[r²SCAN+rVV10] K2PaNpTe4 (P2/m): crystal binding energy relative to isolated atoms = 4.24 eV/atom, density of states at the Fermi level = 0.27 per eV per atom, γ_band = 5.04 mJ/(mol K²), calculated density = 6.09 g/cm³, E_form (SOC) = -1.252 eV/atom
[DFT-r2SCAN] Nb3Mn8Zn (Cm): crystal binding energy relative to isolated atoms = 3.88 eV/atom, density of states at the Fermi level = 0.67 per eV per atom, γ_band = 19.1 mJ/(mol K²), calculated density = 7.54 g/cm³
[DFT-r2SCAN] In3Ga (Pmmn): crystal binding energy relative to isolated atoms = 2.47 eV/atom, density of states at the Fermi level = 0.40 per eV per atom, γ_band = 3.80 mJ/(mol K²), calculated density = 6.90 g/cm³
[DFT-r2SCAN] In12Ga2Sn5 (C2/m): crystal binding energy relative to isolated atoms = 2.59 eV/atom, density of states at the Fermi level = 0.47 per eV per atom, γ_band = 21.1 mJ/(mol K²), calculated density = 6.89 g/cm³, E_form (SOC) = 0.079 eV/atom